Within r2SCAN with spin–orbit coupling, SrB2C2 in I4/mcm (remark: The undoped crystal's own electrons and holes change the coefficient by 10 μV/K or more up to 10¹⁸ per cm³ at 600 K and up to 10¹⁹ at 900 K, and the second set's often at heavier doping and lower temperature too. Those values hang on the gap, and on giving electrons and holes the same relaxation time. r2SCAN usually makes a gap too narrow. HSE06 gives these bands a gap of 0.85 eV) is found to have a undoped Seebeck coefficient (a, 300 K) of 254 μV/K, a undoped Seebeck coefficient (a, 600 K) of 135 μV/K, a undoped Seebeck coefficient (a, 900 K) of 81 μV/K, a undoped Seebeck coefficient (c, 300 K) of 176 μV/K, a undoped Seebeck coefficient (c, 600 K) of -26 μV/K and a undoped Seebeck coefficient (c, 900 K) of -97 μV/K. Cd4TeSeS2 in I-42m was studied in HSE06 with spin–orbit coupling, where its undoped Seebeck coefficient (a, 900 K) equals -549 μV/K and its undoped Seebeck coefficient (c, 900 K) equals -650 μV/K. Within HSE06 with spin–orbit coupling, Cu2SiSe3 in Cmc21 is found to have a undoped Seebeck coefficient (900 K) of -365 μV/K. Within r2SCAN with spin–orbit coupling, CoPSe (cobalt phosphoselenide) in Pbca (remark: The undoped crystal's own electrons and holes change the coefficient by 10 μV/K or more up to 10¹⁹ per cm³ at 900 K, and the second set's often at heavier doping and lower temperature too. Those values hang on the gap, and on giving electrons and holes the same relaxation time. r2SCAN usually makes a gap too narrow) is found to have a undoped Seebeck coefficient (600 K) of 156 μV/K. In4Se3 (tetraindium triselenide) in Pnnm was studied in r2SCAN with spin–orbit coupling (remark: The undoped crystal's own electrons and holes change the coefficient by 10 μV/K or more up to 10¹⁸ per cm³ at 600 K and up to 10¹⁹ at 900 K, and the second set's often at heavier doping and lower temperature too. Those values, of which some even have their sign reversed, hang on the gap, and on giving electrons and holes the same relaxation time. r2SCAN usually makes a gap too narrow. HSE06 gives these bands a gap of 0.59 eV), where its undoped Seebeck coefficient (600 K) equals -120 μV/K and its undoped Seebeck coefficient (900 K) equals -159 μV/K. Within r2SCAN with spin–orbit coupling, VAgK2S4 in Fddd is found to have a undoped Seebeck coefficient (900 K) of 684 μV/K. marcasite-type iron diphosphide was studied in HSE06 with spin–orbit coupling, where its undoped Seebeck coefficient (900 K) equals 155 μV/K. Within HSE06 with spin–orbit coupling, PtSe2 (platinum(IV) selenide) in R-3m is found to have a undoped Seebeck coefficient (a, 600 K) of -463 μV/K, a undoped Seebeck coefficient (a, 900 K) of -310 μV/K, a undoped Seebeck coefficient (c, 600 K) of -103 μV/K and a undoped Seebeck coefficient (c, 900 K) of -133 μV/K. Within HSE06 with spin–orbit coupling, MgSnTe2 in R-3m is found to have a undoped Seebeck coefficient (300 K) of -73 μV/K, a undoped Seebeck coefficient (600 K) of -100 μV/K and a undoped Seebeck coefficient (900 K) of -111 μV/K. Cu2WSe4 (copper tungsten selenide) in I-42m was studied in r2SCAN with spin–orbit coupling (remark: The undoped crystal's own electrons and holes change the coefficient by 10 μV/K or more up to 10¹⁸ per cm³ at 900 K, and the second set's often at heavier doping and lower temperature too. Those values hang on the gap, and on giving electrons and holes the same relaxation time. r2SCAN usually makes a gap too narrow. HSE06 gives these bands a gap of 1.89 eV), where its undoped Seebeck coefficient (a, 900 K) equals 520 μV/K and its undoped Seebeck coefficient (c, 900 K) equals 58 μV/K. Within r2SCAN with spin–orbit coupling, SnMgAg2S4 in P-42m (remark: The undoped crystal's own electrons and holes change the coefficient by 10 μV/K or more up to 10¹⁹ per cm³ at 900 K, and the second set's often at heavier doping and lower temperature too. Those values hang on the gap, and on giving electrons and holes the same relaxation time. r2SCAN usually makes a gap too narrow. HSE06 gives these bands a gap of 1.58 eV) is found to have a undoped Seebeck coefficient (a, 600 K) of -581 μV/K, a undoped Seebeck coefficient (a, 900 K) of -395 μV/K, a undoped Seebeck coefficient (c, 600 K) of -582 μV/K and a undoped Seebeck coefficient (c, 900 K) of -441 μV/K. Within r2SCAN with spin–orbit coupling, β1-ZnNi (remark: The undoped crystal's own electrons and holes change the coefficient by 10 μV/K or more up to 10²¹ per cm³ at 300 K, up to 10²¹ at 600 K and up to 10²¹ at 900 K, and the second set's often at heavier doping and lower temperature too. Those values, of which some even have their sign reversed, hang on the overlap, and on giving electrons and holes the same relaxation time) is found to have a undoped Seebeck coefficient (a, 300 K) of -3 μV/K, a undoped Seebeck coefficient (a, 600 K) of -6 μV/K, a undoped Seebeck coefficient (a, 900 K) of -10 μV/K, a undoped Seebeck coefficient (c, 300 K) of -4 μV/K, a undoped Seebeck coefficient (c, 600 K) of -7 μV/K and a undoped Seebeck coefficient (c, 900 K) of -11 μV/K. γ-palladium dichloride in P21/c was studied in r2SCAN with spin–orbit coupling (remark: The undoped crystal's own electrons and holes change the coefficient by 10 μV/K or more up to 10¹⁸ per cm³ at 600 K and up to 10¹⁹ at 900 K, and the second set's often at heavier doping and lower temperature too. Those values, of which some even have their sign reversed, hang on the gap, and on giving electrons and holes the same relaxation time. r2SCAN usually makes a gap too narrow. HSE06 gives these bands a gap of 2.08 eV), where its undoped Seebeck coefficient (best conducting, 600 K) equals -454 μV/K, its undoped Seebeck coefficient (best conducting, 900 K) equals -343 μV/K, its undoped Seebeck coefficient (second, 600 K) equals 14 μV/K, its undoped Seebeck coefficient (second, 900 K) equals -389 μV/K, its undoped Seebeck coefficient (third, 600 K) equals -468 μV/K and its undoped Seebeck coefficient (third, 900 K) equals -47 μV/K. Within HSE06 with spin–orbit coupling, Be2Si2As3P in C2 is found to have a undoped Seebeck coefficient (900 K) of -16 μV/K. monoclinic Cu2SiS3 was studied in r2SCAN with spin–orbit coupling (remark: The undoped crystal's own electrons and holes change the coefficient by 10 μV/K or more up to 10¹⁹ per cm³ at 900 K, and the second set's often at heavier doping and lower temperature too. Those values hang on the gap, and on giving electrons and holes the same relaxation time. r2SCAN usually makes a gap too narrow. HSE06 gives these bands a gap of 1.75 eV), where its undoped Seebeck coefficient (best conducting, 600 K) equals -431 μV/K, its undoped Seebeck coefficient (best conducting, 900 K) equals -412 μV/K, its undoped Seebeck coefficient (second, 600 K) equals -257 μV/K, its undoped Seebeck coefficient (second, 900 K) equals -64 μV/K, its undoped Seebeck coefficient (third, 600 K) equals 487 μV/K and its undoped Seebeck coefficient (third, 900 K) equals 427 μV/K. Within r2SCAN with spin–orbit coupling, YLaO2Te in I4mm is found to have a undoped Seebeck coefficient (900 K) of 771 μV/K. LaB2C2 in P4/mbm was studied in r2SCAN with spin–orbit coupling (remark: The undoped crystal's own electrons and holes change the coefficient by 10 μV/K or more up to 10²¹ per cm³ at 300 K, up to 10²¹ at 600 K and up to 10²¹ at 900 K, and the second set's often at heavier doping and lower temperature too. Those values, of which some even have their sign reversed, hang on the overlap, and on giving electrons and holes the same relaxation time. r2SCAN can close a real gap), where its undoped Seebeck coefficient (a, 300 K) equals -3 μV/K, its undoped Seebeck coefficient (a, 600 K) equals -7 μV/K, its undoped Seebeck coefficient (a, 900 K) equals -10 μV/K, its undoped Seebeck coefficient (c, 300 K) equals -5 μV/K, its undoped Seebeck coefficient (c, 600 K) equals -11 μV/K and its undoped Seebeck coefficient (c, 900 K) equals -17 μV/K. wurtzite cadmium(II) sulfide was studied in r2SCAN with spin–orbit coupling, where its undoped Seebeck coefficient (900 K) equals -683 μV/K. BaGe2P2 in P42mc was studied in r2SCAN with spin–orbit coupling (remark: The undoped crystal's own electrons and holes change the coefficient by 10 μV/K or more up to 10¹⁸ per cm³ at 900 K, and the second set's often at heavier doping and lower temperature too. Those values hang on the gap, and on giving electrons and holes the same relaxation time. r2SCAN usually makes a gap too narrow. HSE06 gives these bands a gap of 1.25 eV), where its undoped Seebeck coefficient (600 K) equals -74 μV/K and its undoped Seebeck coefficient (900 K) equals -93 μV/K. Within r2SCAN with spin–orbit coupling, TaZrBa2S6 in P21/c (remark: The undoped crystal's own electrons and holes change the coefficient by 10 μV/K or more up to 10²¹ per cm³ at 300 K, up to 10²¹ at 600 K and up to 10²¹ at 900 K, and the second set's often at heavier doping and lower temperature too. Those values, of which some even have their sign reversed, hang on the overlap, and on giving electrons and holes the same relaxation time. r2SCAN can close a real gap. HSE06 gives these bands no gap) is found to have a undoped Seebeck coefficient (best conducting, 300 K) of -10 μV/K, a undoped Seebeck coefficient (best conducting, 600 K) of -19 μV/K, a undoped Seebeck coefficient (best conducting, 900 K) of -28 μV/K, a undoped Seebeck coefficient (second, 300 K) of -11 μV/K, a undoped Seebeck coefficient (second, 600 K) of -21 μV/K and a undoped Seebeck coefficient (second, 900 K) of -30 μV/K. Sn2BaO3 in Imma was studied in HSE06 with spin–orbit coupling, where its undoped Seebeck coefficient (a, 600 K) equals -522 μV/K, its undoped Seebeck coefficient (a, 900 K) equals -375 μV/K, its undoped Seebeck coefficient (b, 600 K) equals 1169 μV/K, its undoped Seebeck coefficient (b, 900 K) equals 847 μV/K, its undoped Seebeck coefficient (c, 600 K) equals -792 μV/K and its undoped Seebeck coefficient (c, 900 K) equals -608 μV/K. Within HSE06 with spin–orbit coupling, Ga2SbP in P-4m2 is found to have a undoped Seebeck coefficient (600 K) of -219 μV/K and a undoped Seebeck coefficient (900 K) of -153 μV/K. Within r2SCAN with spin–orbit coupling, CuCeCsS3 in Cmcm (remark: The undoped crystal's own electrons and holes change the coefficient by 10 μV/K or more up to 10¹⁸ per cm³ at 600 K and up to 10¹⁹ at 900 K, and the second set's often at heavier doping and lower temperature too. Those values hang on the gap, and on giving electrons and holes the same relaxation time. r2SCAN usually makes a gap too narrow) is found to have a undoped Seebeck coefficient (a, 600 K) of 625 μV/K, a undoped Seebeck coefficient (a, 900 K) of 447 μV/K, a undoped Seebeck coefficient (b, 600 K) of 634 μV/K and a undoped Seebeck coefficient (b, 900 K) of 422 μV/K. Within HSE06 with spin–orbit coupling, Sr3InP3 in Pnma is found to have a undoped Seebeck coefficient (900 K) of -518 μV/K. LiPrGe in P-62m was studied in HSE06 hybrid DFT, where its undoped Seebeck coefficient (c, 600 K) equals -48 μV/K and its undoped Seebeck coefficient (c, 900 K) equals -43 μV/K. Cu4BaAs2 in R-3m was studied in r2SCAN with spin–orbit coupling (remark: The undoped crystal's own electrons and holes change the coefficient by 10 μV/K or more up to 10²¹ per cm³ at 300 K, up to 10²¹ at 600 K and up to 10²¹ at 900 K, and the second set's often at heavier doping and lower temperature too. Those values, of which some even have their sign reversed, hang on the overlap, and on giving electrons and holes the same relaxation time. r2SCAN can close a real gap), where its undoped Seebeck coefficient (300 K) equals -5 μV/K. ZnAgLaAs2 in P3m1 was studied in r2SCAN with spin–orbit coupling (remark: The undoped crystal's own electrons and holes change the coefficient by 10 μV/K or more up to 10¹⁸ per cm³ at 600 K and up to 10¹⁹ at 900 K, and the second set's often at heavier doping and lower temperature too. Those values hang on the gap, and on giving electrons and holes the same relaxation time. r2SCAN usually makes a gap too narrow. HSE06 gives these bands a gap of 0.71 eV), where its undoped Seebeck coefficient (300 K) equals 55 μV/K, its undoped Seebeck coefficient (600 K) equals 45 μV/K and its undoped Seebeck coefficient (900 K) equals 38 μV/K. Bi2Te2S in P21/m was studied in HSE06 with spin–orbit coupling, where its undoped Seebeck coefficient (300 K) equals -266 μV/K, its undoped Seebeck coefficient (600 K) equals -194 μV/K and its undoped Seebeck coefficient (900 K) equals -175 μV/K. BiSr4NTe in I4mm was studied in HSE06 with spin–orbit coupling, where its undoped Seebeck coefficient (600 K) equals -148 μV/K and its undoped Seebeck coefficient (900 K) equals -114 μV/K. Within r2SCAN with spin–orbit coupling, SnRhTa in F-43m (remark: The undoped crystal's own electrons and holes change the coefficient by 10 μV/K or more up to 10¹⁸ per cm³ at 900 K, and the second set's often at heavier doping and lower temperature too. Those values hang on the gap, and on giving electrons and holes the same relaxation time. HSE06 gives these bands a gap of 1.45 eV) is found to have a undoped Seebeck coefficient (600 K) of -545 μV/K and a undoped Seebeck coefficient (900 K) of -308 μV/K. Hg2Ge2As3P in C2 was studied in r2SCAN with spin–orbit coupling (remark: The undoped crystal's own electrons and holes change the coefficient by 10 μV/K or more up to 10¹⁹ per cm³ at 300 K, up to 10¹⁹ at 600 K and up to 10²⁰ at 900 K, and the second set's often at heavier doping and lower temperature too. Those values, of which some even have their sign reversed, hang on the gap, and on giving electrons and holes the same relaxation time. r2SCAN usually makes a gap too narrow. HSE06 gives these bands a gap of 0.04 eV), where its undoped Seebeck coefficient (third, 300 K) equals -11 μV/K, its undoped Seebeck coefficient (third, 600 K) equals -26 μV/K and its undoped Seebeck coefficient (third, 900 K) equals -42 μV/K. Within HSE06 with spin–orbit coupling, Zr2TiNi3PdAs4 in Pm is found to have a undoped Seebeck coefficient (best conducting, 300 K) of 6 μV/K, a undoped Seebeck coefficient (best conducting, 600 K) of 14 μV/K, a undoped Seebeck coefficient (best conducting, 900 K) of 24 μV/K, a undoped Seebeck coefficient (second, 300 K) of -7 μV/K, a undoped Seebeck coefficient (second, 600 K) of -33 μV/K and a undoped Seebeck coefficient (second, 900 K) of -57 μV/K.